First-principles data

crystal  space group  functional  mixing energy relative to BaScAgSe₃ and BaScAgTe₃ in the Cmcm structure [meV/atom]
orthorhombic ordered BaScAgTe₂.₅Se₀.₅  Amm2, no. 38  SG4  -0.959